- VPt2S3Se3 (Cm): rev-vdW-DF2 mean bond length between the V site and its 6 nearest neighbours 2.441 angstrom